DFT results

We ran r²SCAN with HSE06 band edges on a Nb-on-Sr antisite (Nb_Sr) in monoclinic strontium metaniobate (remark: further charges may be stable) and found that its zero-phonon line (ZPL) for hole capture at q = +2 is 3.30 eV, its lattice relaxation energy for hole capture by the +2 charge state is 0.96 eV, its mean phonon energy ħω for hole capture at q = +2 is 67 meV, its lower-bound Huang-Rhys factor for capture of a hole by the defect with charge +2 is 14.4 and its peak photon energy emitted if hole capture by the +2 charge state is radiative is 2.34 eV.

We ran r²SCAN with HSE06 band edges on a missing H atom (v_H) in KB21H18 [C2] (site 4c at 0.24 0.78 0.23) and found that its zero-phonon line (ZPL) for hole capture at q = 0 is 2.92 eV, its lattice relaxation energy for hole capture by the 0 charge state is 1.18 eV, its mean phonon energy ħω for hole capture at q = 0 is 62 meV, its lower-bound Huang-Rhys factor for capture of a hole by the defect with charge 0 is 19.0, its classical activation barrier to radiationless hole capture at a centre of charge 0 is 0.64 eV and its peak photon energy emitted if hole capture by the 0 charge state is radiative is 1.74 eV.

When O at the N position (O_N) in alpha-trisilicon tetranitride [P31c] (site 6c at 0.0 0.69 0.04) is calculated with r²SCAN with HSE06 band edges, the zero-phonon line (ZPL) for hole capture at q = -1 is 3.89 eV, the lattice relaxation energy for hole capture by the -1 charge state is 1.37 eV, the mean phonon energy ħω for hole capture at q = -1 is 83 meV, the lower-bound Huang-Rhys factor for capture of a hole by the defect with charge -1 is 16.5, the classical activation barrier to radiationless hole capture at a centre of charge -1 is 1.17 eV and the peak photon energy emitted if hole capture by the -1 charge state is radiative is 2.53 eV.

When P at the S position (P_S) in β-gallium monosulfide is calculated with r²SCAN+rVV10 with HSE06 band edges, the zero-phonon line (ZPL) for electron capture at q = 0 is 1.87 eV, the lattice reorganization energy λ (e⁻ capture, initial q = 0) is 0.34 eV, the mean phonon energy E_ph for capture of an electron by the 0 charge state is 25 meV, the HR factor S, lower limit (e⁻ capture, charge state 0) is 13.6, the classical electron capture barrier ΔE_b (initial charge 0) is 1.76 eV and the free-to-bound emission peak (radiative electron capture, initial q = 0) is 1.54 eV.

When a missing vanadium atom (Va_V) in β-silver vanadium trioxide [Cm] (site 2a at 0.87 0 0.3) is calculated with r²SCAN with HSE06 band edges (remark: further charges may be stable), the zero-phonon line (ZPL) for hole capture at q = -4 is 2.03 eV, the lattice relaxation energy for hole capture by the -4 charge state is 0.35 eV, the mean phonon energy ħω for hole capture at q = -4 is 33 meV, the classical activation barrier to radiationless hole capture at a centre of charge -4 is 2.05 eV, the peak photon energy emitted if hole capture by the -4 charge state is radiative is 1.69 eV and the emission bandwidth at 300 K for hole capture by a center of charge -4 is 0.34 eV.

When the O self-interstitial (O_i) in Sr3P6O6N8 [P-3] is calculated with r²SCAN with HSE06 band edges, the zero-phonon line (ZPL) for electron capture at q = -1 is 4.22 eV, the lattice reorganization energy λ (e⁻ capture, initial q = -1) is 1.23 eV, the mean phonon energy E_ph for capture of an electron by the -1 charge state is 85 meV, the HR factor S, lower limit (e⁻ capture, charge state -1) is 14.5, the classical electron capture barrier ΔE_b (initial charge -1) is 1.81 eV and the free-to-bound emission peak (radiative electron capture, initial q = -1) is 2.99 eV.

We ran r²SCAN+rVV10 with HSE06 band edges on S on As's site in As2Se2S [C2/m] (site 4i at 0.11 0 0.42) (remark: further charges may be stable) and found that its zero-phonon line (ZPL) for electron capture at q = -2 is 0.67 eV, its lattice reorganization energy λ (e⁻ capture, initial q = -2) is 0.35 eV, its mean phonon energy E_ph for capture of an electron by the -2 charge state is 20 meV, its HR factor S, lower limit (e⁻ capture, charge state -2) is 17.3 and its classical electron capture barrier ΔE_b (initial charge -2) is 0.07 eV.

We ran r²SCAN with HSE06 band edges on Si at the As position (Si_As) in MgZn2(AsO4)2 [P2_1/c] and found that its zero-phonon line (ZPL) for electron capture at q = 0 is 2.82 eV, its lattice reorganization energy λ (e⁻ capture, initial q = 0) is 1.01 eV, its mean phonon energy E_ph for capture of an electron by the 0 charge state is 75 meV, its HR factor S, lower limit (e⁻ capture, charge state 0) is 13.5, its classical electron capture barrier ΔE_b (initial charge 0) is 0.81 eV and its free-to-bound emission peak (radiative electron capture, initial q = 0) is 1.81 eV.

When a missing Pb atom (v_Pb) in Na2PbI4 [Cmmm] is calculated with r²SCAN+rVV10 with HSE06 band edges, the zero-phonon line (ZPL) for electron capture at q = -1 is 2.23 eV, the lattice reorganization energy λ (e⁻ capture, initial q = -1) is 1.21 eV, the mean phonon energy E_ph for capture of an electron by the -1 charge state is 12 meV, the HR factor S, lower limit (e⁻ capture, charge state -1) is 102.4, the classical electron capture barrier ΔE_b (initial charge -1) is 0.21 eV and the free-to-bound emission peak (radiative electron capture, initial q = -1) is 1.02 eV.

We ran r²SCAN with HSE06 band edges on the O self-interstitial (O_i) in zircon-type scandium orthoarsenate (remark: further charges may be stable) and found that its zero-phonon line (ZPL) for electron capture at q = 0 is 3.14 eV and its classical electron capture barrier ΔE_b (initial charge 0) is 0.00 eV.

When Mg at the Y position (Mg_Y) in KBaYSi2O7 [P2_1/c] is calculated with r²SCAN with HSE06 band edges (remark: further charges may be stable), the zero-phonon line (ZPL) for electron capture at q = 0 is 4.69 eV, the lattice reorganization energy λ (e⁻ capture, initial q = 0) is 1.49 eV, the mean phonon energy E_ph for capture of an electron by the 0 charge state is 74 meV, the HR factor S, lower limit (e⁻ capture, charge state 0) is 20.0, the classical electron capture barrier ΔE_b (initial charge 0) is 1.72 eV and the free-to-bound emission peak (radiative electron capture, initial q = 0) is 3.20 eV.

We ran DD-RSH-CAM on interstitial Al (Al_i) in B-ditantalum pentoxide and found that its zero-phonon line (ZPL) for hole capture at q = +2 is 4.72 eV, its lattice relaxation energy for hole capture by the +2 charge state is 1.02 eV, its mean phonon energy ħω for hole capture at q = +2 is 88 meV, its lower-bound Huang-Rhys factor for capture of a hole by the defect with charge +2 is 11.7, its classical activation barrier to radiationless hole capture at a centre of charge +2 is 3.35 eV and its peak photon energy emitted if hole capture by the +2 charge state is radiative is 3.70 eV.

We ran r²SCAN with HSE06 band edges on a missing La atom (v_La) in La(CN2)Cl [P2_1/m] and found that its zero-phonon line (ZPL) for electron capture at q = -2 is 2.90 eV, its lattice reorganization energy λ (e⁻ capture, initial q = -2) is 0.72 eV, its mean phonon energy E_ph for capture of an electron by the -2 charge state is 48 meV, its HR factor S, lower limit (e⁻ capture, charge state -2) is 14.9, its classical electron capture barrier ΔE_b (initial charge -2) is 1.67 eV and its free-to-bound emission peak (radiative electron capture, initial q = -2) is 2.19 eV.

We ran DD-RSH-CAM on Cl at the O position (Cl_O) in tetragonal barium metatitanate (site 1b at 0.5 0.5 0.04) (remark: further charges may be stable; By its imaginary polar vibration the perfect crystal would distort at 0 K, and these numbers are for the undistorted form) and found that its zero-phonon line (ZPL) for hole capture at q = 0 is 3.21 eV, its lattice relaxation energy for hole capture by the 0 charge state is 0.86 eV, its mean phonon energy ħω for hole capture at q = 0 is 87 meV, its lower-bound Huang-Rhys factor for capture of a hole by the defect with charge 0 is 9.9, its classical activation barrier to radiationless hole capture at a centre of charge 0 is 1.60 eV and its peak photon energy emitted if hole capture by the 0 charge state is radiative is 2.35 eV.

When Ni at the Mg position (Ni_Mg) in ordered Mg0.75Hg0.25O [Cmmm] (site 2a at 0 0 0) is calculated with r²SCAN with HSE06 band edges, the zero-phonon line (ZPL) for electron capture at q = +2 is 1.17 eV, the lattice reorganization energy λ (e⁻ capture, initial q = +2) is 0.73 eV, the mean phonon energy E_ph for capture of an electron by the +2 charge state is 62 meV and the HR factor S, lower limit (e⁻ capture, charge state +2) is 11.9.

When interstitial H (H_i) in V2Te2O9 [P2_1/c] is calculated with r²SCAN with HSE06 band edges, the zero-phonon line (ZPL) for hole capture at q = 0 is 2.10 eV, the lattice relaxation energy for hole capture by the 0 charge state is 0.75 eV, the mean phonon energy ħω for hole capture at q = 0 is 76 meV, the classical activation barrier to radiationless hole capture at a centre of charge 0 is 0.61 eV, the peak photon energy emitted if hole capture by the 0 charge state is radiative is 1.35 eV and the emission bandwidth at 300 K for hole capture by a center of charge 0 is 0.59 eV.

When F vacancy in ZnTiF6 [R-3] is calculated with r²SCAN with HSE06 band edges, the zero-phonon line (ZPL) for hole capture at q = 0 is 5.48 eV, the lattice relaxation energy for hole capture by the 0 charge state is 0.66 eV, the mean phonon energy ħω for hole capture at q = 0 is 70 meV, the lower-bound Huang-Rhys factor for capture of a hole by the defect with charge 0 is 9.5, the classical activation barrier to radiationless hole capture at a centre of charge 0 is 8.77 eV and the peak photon energy emitted if hole capture by the 0 charge state is radiative is 4.82 eV.

When the O self-interstitial (O_i) in zirconium(IV) molybdate [C2/m] is calculated with HSE, the zero-phonon line (ZPL) for electron capture at q = +1 is 2.80 eV, the lattice reorganization energy λ (e⁻ capture, initial q = +1) is 1.79 eV, the mean phonon energy E_ph for capture of an electron by the +1 charge state is 79 meV, the classical electron capture barrier ΔE_b (initial charge +1) is 0.14 eV, the free-to-bound emission peak (radiative electron capture, initial q = +1) is 1.01 eV and the emission FWHM at 300 K for electron capture in charge state +1 is 0.93 eV.

We ran r²SCAN with HSE06 band edges on a missing Er atom (v_Er) in Er2HfS5 [Pnma] and found that its zero-phonon line (ZPL) for hole capture at q = 0 is 1.14 eV, its lattice relaxation energy for hole capture by the 0 charge state is 1.00 eV, its mean phonon energy ħω for hole capture at q = 0 is 16 meV, its lower-bound Huang-Rhys factor for capture of a hole by the defect with charge 0 is 61.0 and its classical activation barrier to radiationless hole capture at a centre of charge 0 is 0.01 eV.

When Al at the Si position (Al_Si) in calcium magnesium disilicate [C2/c] is calculated with r²SCAN with HSE06 band edges, the zero-phonon line (ZPL) for electron capture at q = 0 is 4.82 eV.

We ran r²SCAN with HSE06 band edges on Cr on Ga's site in monoclinic Ga2S3 [Cc] (site 4a at 0.16 0.4 0.49) and found that its zero-phonon line (ZPL) for hole capture at q = -1 is 1.64 eV, its lattice relaxation energy for hole capture by the -1 charge state is 0.36 eV, its mean phonon energy ħω for hole capture at q = -1 is 39 meV, its lower-bound Huang-Rhys factor for capture of a hole by the defect with charge -1 is 9.4, its classical activation barrier to radiationless hole capture at a centre of charge -1 is 1.14 eV and its peak photon energy emitted if hole capture by the -1 charge state is radiative is 1.28 eV.

When Nd at the Sc position (Nd_Sc) in scandium tellurate [P4_2/mnm] is calculated with r²SCAN with HSE06 band edges, the zero-phonon line (ZPL) for hole capture at q = -2 is 3.17 eV, the lattice relaxation energy for hole capture by the -2 charge state is 0.86 eV, the mean phonon energy ħω for hole capture at q = -2 is 75 meV, the lower-bound Huang-Rhys factor for capture of a hole by the defect with charge -2 is 11.5, the classical activation barrier to radiationless hole capture at a centre of charge -2 is 1.55 eV and the peak photon energy emitted if hole capture by the -2 charge state is radiative is 2.31 eV.

When C at the As position (C_As) in Ca8AsP3I4 [R-3m] is calculated with r²SCAN+rVV10 with HSE06 band edges, the zero-phonon line (ZPL) for electron capture at q = 0 is 1.15 eV, the lattice reorganization energy λ (e⁻ capture, initial q = 0) is 0.43 eV, the mean phonon energy E_ph for capture of an electron by the 0 charge state is 29 meV, the HR factor S, lower limit (e⁻ capture, charge state 0) is 14.8, the classical electron capture barrier ΔE_b (initial charge 0) is 0.31 eV and the free-to-bound emission peak (radiative electron capture, initial q = 0) is 0.72 eV.

When N at the Te position (N_Te) in Ba2CaTe3 [P-3m1] (site 2d at 1/3 2/3 0.86) is calculated with r²SCAN+rVV10 with HSE06 band edges, the zero-phonon line (ZPL) for electron capture at q = 0 is 1.15 eV, the lattice reorganization energy λ (e⁻ capture, initial q = 0) is 0.63 eV, the mean phonon energy E_ph for capture of an electron by the 0 charge state is 18 meV, the HR factor S, lower limit (e⁻ capture, charge state 0) is 35.3, the classical electron capture barrier ΔE_b (initial charge 0) is 0.10 eV and the free-to-bound emission peak (radiative electron capture, initial q = 0) is 0.52 eV.